First-principles data

When Y₂O₂Se [P3̄m1] is calculated with DFT (r2SCAN), the cell volume (Z = 1) is 86.55 Å³.
When KBF4 [R3m] is calculated with DFT (r2SCAN), the cell volume (hexagonal axes) is 251.5 Å³ and the number of atoms in the cell is 18.
We ran hybrid DFT (HSE06) on Cd₃MgS₃Te [R3m] and found that its cell volume (hexagonal axes) is 649.3 Å³ and its number of formula units Z is 3.
We ran DFT (r2SCAN) on K₂LiGaAs₂ [Cmce] and found that its cell volume is 1187 Å³, its number of formula units Z is 8 and its volume per atom is 24.73 Å³.
When KCdPuCl₆ [P3̄1c] is calculated with r2SCAN+rVV10, the cell volume (18 atoms) is 545.6 Å³.
We ran DFT (r2SCAN) on CsAu₃ [P6/mmm] and found that its cell volume is 130.2 Å³ and its number of formula units Z is 1.
When Nb2MoGe2Si4 [Cm] is calculated with DFT (PBE), the cell volume (18 atoms) is 269.8 Å³.
When Ca₂AlVO₆ [R3̄] is calculated with DFT (r2SCAN), the cell volume (hexagonal axes) is 307.8 Å³ and the number of formula units Z is 3.
We ran hybrid DFT (HSE06) on OsSbTe [P21/c] and found that its cell volume is 264.0 Å³ and its number of atoms in the cell is 12.
When YZnAl [Imm2] is calculated with DFT (r2SCAN), the cell volume is 245.3 Å³ and the number of atoms in the cell is 12.
When K₂LaYS₄ [P2/m] is calculated with r2SCAN+rVV10, the cell volume is 216.8 Å³ and the number of formula units Z is 1.
When AlIn3NSb3 [R3m] is calculated with DFT (PBEsol), the cell volume (hexagonal axes, Z = 3) is 648.2 Å³.
We ran HSEsol on Zn₁₆PbSi₁₆Sb₃₁ [C2] and found that its cell volume is 3444 Å³ and its number of formula units Z is 2.
When L21 AuAgZn₂ is calculated with DFT (PBE), the cell volume is 257.8 Å³, the number of atoms in the cell is 16 and the volume per atom is 16.11 Å³.
When HfZrN₂ [R3̄m] is calculated with DFT (PBEsol), the cell volume (hexagonal axes) is 138.9 Å³ and the number of formula units Z is 3.
When Cu16Zn8Sn7CS32 [Cm] is calculated with r2SCANh, the cell volume (128 atoms) is 2470 Å³.